1. SnTe5 in P2/m, No. 10: r2SCAN+rVV10 width of hyperbolic range 0.00 eV, mean interband ε2 from 800 to 2500 nm 49